Simulation summary

With r²SCAN, we obtain for Tl2AgScF6 [Fm-3m, No. 225] a unit-cell volume (40 atoms) of 682.0 Å³.
Calculations on Cs2MnSiS4 [Fddd, No. 70] with r²SCAN+rVV10 yield a conventional cell volume (64 atoms) of 1923 Å³.
Calculations on TiNbAl2 [R-3m, No. 166] with PBE yield a unit cell volume (hexagonal axes) of 205.3 Å³ and a number of atoms in the cell of 12.
With r²SCAN, we obtain for BiAsO4 [I41/amd, No. 141] a unit cell volume (Z = 4) of 343.3 Å³ and a volume per atom of 14.30 Å³.
Calculations on SnAs2S6 [R3] with r²SCAN+rVV10 yield a conventional cell volume (hexagonal axes) of 651.5 Å³ and a number of atoms in the cell of 27.
Calculations on HfZr3Ru4 [Pmmm] with r²SCAN yield a cell volume V (8 atoms) of 137.6 Å³.
Calculations on K4SeS [P4/mmm, No. 123] with PET-OMAD-S (machine-learned potential) yield a unit cell volume of 208.8 Å³, a number of atoms in the cell of 6 and a volume per atom of 34.79 Å³.
With PET-OMat-S (machine-learned potential), we obtain for CdZnSe2 [P3m1, No. 156] a unit cell volume of 320.5 Å³, a number of formula units Z of 3 and a volume per atom of 26.71 Å³.
With r²SCAN, we obtain for η-Ti3N2 [R-3m] a conventional cell volume (hexagonal axes, 15 atoms) of 167.2 Å³.
With SevenNet-0 (machine-learned potential), we obtain for Mg5CrNi2O8 [P4/mmm] a unit cell volume of 154.0 Å³, a number of atoms in the cell of 16 and a volume per atom of 9.627 Å³.
With PBEsol, we obtain for CaSi2 [I4/mmm, No. 139] a volume of the unit cell of 133.7 Å³ and a number of atoms in the cell of 6.
With rVV10, we obtain for β-C2H2O4 a unit cell volume of 149.1 Å³ and a number of atoms in the cell of 16.
With CHGNet 0.3.0 (machine-learned potential), we obtain for VHfTaO6 [P42nm] a cell volume V of 214.4 Å³, a number of atoms in the cell of 18 and a volume per atom of 11.91 Å³.
Calculations on Zn3CdO2S2 [C2, No. 5] with OFR2 yield a cell volume V of 259.7 Å³, a number of formula units Z of 2 and a volume per atom of 16.23 Å³.
Calculations on Cs2CdZnF6 [Fm-3m, No. 225] with MS2 yield a volume of the unit cell (40 atoms) of 659.0 Å³.
Calculations on Cs3LiInSn2Bi [P212121, No. 19] with HSEsol yield a cell volume (32 atoms) of 1414 Å³.